Computed values

Q: What does TM give for Ta on the Sr site in orthorhombic Ba2SrGe6 in Immm (1 of 4 replaced)?
A: The average DOS within approximately ±0.4 eV of the Fermi level is 0.288 states/eV per atom.

Q: What does GGA-PBEsol give for Ta4MoWFe2 in P4/mmm (2 + 2 superlattice)?
A: The average DOS within approximately ±0.4 eV of the Fermi level is 0.720 states/eV per atom, the spin polarization ratio near the Fermi energy is 17.45 % and the orbital part of the moment on the most strongly magnetic element is 0.059 μB.

Task: estimate the GGA-PBEsol result for a neutral Cu vacancy in tetragonal MgPd9Cu2 in P4/mmm (48-atom supercell).
Answer: average DOS within approximately ±0.4 eV of the Fermi level 0.913 states/eV per atom

Task: estimate the vdW-DF result for P on the C site (next to 6 Ta) in monoclinic Zr2Ta2MoC5 in Cm (1 of 15 replaced).
Answer: average DOS within approximately ±0.4 eV of the Fermi level 0.361 states/eV per atom

Q: What does GGA-PBEsol give for a neutral Cu-on-Al antisite (site 1 of 7) in Pt4CuAl7 in R3m (48-atom cell)?
A: The average DOS within approximately ±0.4 eV of the Fermi level is 0.390 states/eV per atom.

Task: estimate the HSE result for Bi on the Pt site in L12 Fe3Pt in Pm-3m (1 of 8 replaced) (remark: doubtful: the cells may be in different spin or electronic states, so their differences needn't come from the stated change).
Answer: average DOS within approximately ±0.4 eV of the Fermi level 0.372 states/eV per atom, spin polarization ratio near the Fermi energy -46.18 %, net μ_spin per cell 77.18 μB and largest local spin magnetic moment μ_spin 3.318 μB

Task: estimate the GGA-PBEsol result for triclinic MgV4O10 in P-1.
Answer: average DOS within approximately ±0.4 eV of the Fermi level 0.284 states/eV per atom, spin polarization ratio near the Fermi energy 74.29 % and largest local spin magnetic moment μ_spin 0.688 μB

Task: estimate the r²SCAN+D3(BJ) result for trigonal ZrVTe4 in P-3m1 ((1+1) SL).
Answer: average DOS within approximately ±0.4 eV of the Fermi level 0.566 states/eV per atom, spin polarization ratio near the Fermi energy 54.44 % and largest local spin magnetic moment μ_spin 1.727 μB

Task: estimate the AM05 result for Nb on the Zr site in tetragonal HfZrAg2 in P4mm (10% Nb doping).
Answer: average DOS within approximately ±0.4 eV of the Fermi level 0.535 states/eV per atom

Task: estimate the r²SCAN result for tetragonal YSnAs2 in P4/mmm (remark: doubtful).
Answer: average DOS within approximately ±0.4 eV of the Fermi level 0.288 states/eV per atom

Task: estimate the HISS result for tetragonal Pd4Ni4Si3Ge in I4mm.
Answer: average DOS within approximately ±0.4 eV of the Fermi level 0.108 states/eV per atom

Task: estimate the optB88-vdW result for TaW3S5Se3 in P3m1.
Answer: average DOS within approximately ±0.4 eV of the Fermi level 0.197 states/eV per atom

Task: estimate the GGA-PBEsol result for tetragonal RuPt2CuAl8 in P422 (remark: doubtful: the cells may differ in a second way, such as a distortion that only some of them made, so their differences needn't come from the stated change).
Answer: average DOS within approximately ±0.4 eV of the Fermi level 0.452 states/eV per atom

Q: What does LDA give for Cd on the Ga site (site 1 of 3) in tetragonal Ca2Au3InGa4 in P-4m2 (5% Cd doping)?
A: The average DOS within approximately ±0.4 eV of the Fermi level is 0.429 states/eV per atom.

Task: estimate the PBEsol+D3 result for orthorhombic Cu2CdSiSe4 in Ama2.
Answer: average DOS within approximately ±0.4 eV of the Fermi level 0.354 states/eV per atom

Task: estimate the r²SCAN result for trigonal ZrHfN2 in P3m1 (in the ZrTiN2 lattice).
Answer: average DOS within approximately ±0.4 eV of the Fermi level 0.262 states/eV per atom

Task: estimate the r²SCAN result for cubic IrPdCuGa in F-43m.
Answer: average DOS within approximately ±0.4 eV of the Fermi level 0.398 states/eV per atom

Q: What does r²SCAN give for orthorhombic La2Pd3InGa4 in C222?
A: The average DOS within approximately ±0.4 eV of the Fermi level is 0.535 states/eV per atom.

Q: What does HSE give for trigonal Hf3TiBi2P2 in P3m1?
A: The average DOS within approximately ±0.4 eV of the Fermi level is 0.261 states/eV per atom, the G_Hill is 70.95 GPa, the modulus of elasticity (Hill average) is 177.9 GPa, the elastic stiffness constant C11 is 185.6 GPa, the elastic stiffness constant C12 is 75.72 GPa and the elastic stiffness constant C13 is 90.18 GPa.

Q: What does r²SCAN give for S on the P site (next to 3 Fe and 6 Ti) in hexagonal TiFeP in P-62m (1 of 9 replaced)?
A: The average DOS within approximately ±0.4 eV of the Fermi level is 0.651 states/eV per atom.

Q: What does r²SCAN give for rhombohedral HfZrGe2 in R-3m?
A: The average DOS within approximately ±0.4 eV of the Fermi level is 0.236 states/eV per atom.

Task: estimate the r²SCAN result for monoclinic Ti2Nb2VFe in C2/m.
Answer: average DOS within approximately ±0.4 eV of the Fermi level 0.861 states/eV per atom, highest Γ-point phonon frequency of the simulation cell 359.3 cm-1 and energy relative to the composition-weighted average of Ti2V3Fe and Ti2Nb3Fe in their R-3m forms 27.28 meV atom⁻¹

Q: What does r²SCAN give for Sb on the Cu site in auricupride (AuCu3) (1 of 24 replaced)?
A: The average DOS within approximately ±0.4 eV of the Fermi level is 0.278 states/eV per atom.

Task: estimate the GGA-PBEsol result for As on the Si site (site 3 of 4) in trigonal SnGe5Si2 in P3m1 (6.25% As doping).
Answer: average DOS within approximately ±0.4 eV of the Fermi level 0.156 states/eV per atom

Q: What does GAM give for tetragonal Co5Pd3 in I4/mmm?
A: The average DOS within approximately ±0.4 eV of the Fermi level is 1.145 states/eV per atom, the spin polarization ratio near the Fermi energy is -77.78 % and the largest local spin magnetic moment μ_spin is 1.980 μB.

Task: estimate the HSE result for Gd on the Y site in cubic yttrium hexaboride in Pm-3m (1 of 8 replaced).
Answer: average DOS within approximately ±0.4 eV of the Fermi level 0.108 states/eV per atom, spin polarization ratio near the Fermi energy -0.52 %, net μ_spin per cell 7.043 μB and largest local spin magnetic moment μ_spin 7.048 μB

Task: estimate the BEEF-vdW result for trigonal CMo2 in P-3m1.
Answer: average DOS within approximately ±0.4 eV of the Fermi level 0.540 states/eV per atom

Q: What does LDA give for a neutral Se vacancy (site 1 of 2) in rhombohedral Cr4SnSe8 in R-3m (26-atom supercell)?
A: The average DOS within approximately ±0.4 eV of the Fermi level is 0.379 states/eV per atom, the spin polarization ratio near the Fermi energy is 82.57 %, the net μ_spin per cell is 22.15 μB and the largest local spin magnetic moment μ_spin is 3.267 μB.

Task: estimate the HSE result for As substituting for Si (next to 1 Hf, 5 Si, 1 Ta and 3 V) in HfTaVSi6 in P2 (1 in 24).
Answer: average DOS within approximately ±0.4 eV of the Fermi level 0.227 states/eV per atom

Task: estimate the r²SCAN result for neutral In on the Ti site (14-fold site) in tetragonal Ti5InGa2 in I4/mcm (32-atom supercell).
Answer: average DOS within approximately ±0.4 eV of the Fermi level 1.085 states/eV per atom

Q: What does GGA-PBEsol give for tetragonal Sc6Ru2Li3Ag in I4mm?
A: The average DOS within approximately ±0.4 eV of the Fermi level is 0.859 states/eV per atom, the G_Hill is 29.49 GPa, the modulus of elasticity (Hill average) is 74.20 GPa, the highest Γ-point phonon frequency of the simulation cell is 375.8 cm-1, the energy relative to the composition-weighted average of Sc3RuAg2 and Sc3RuLi2 in their P4/mmm forms is -18.28 meV atom⁻¹ and the Hill-averaged Poisson ratio is 0.258.

Q: What does r²SCAN give for a neutral V vacancy (14-fold site) in V5B2P in I4/mcm (32-atom cell)?
A: The average DOS within approximately ±0.4 eV of the Fermi level is 0.477 states/eV per atom.